Computed values

Compound  Symmetry  Theory  Sommerfeld constant γ from r2SCAN [mJ/(mol K²)]
YZn10Al2  Fmmm  r2SCAN with the coupling to phonons  9.13
HfTi2N2  Immm  r2SCAN with the coupling to phonons  6.39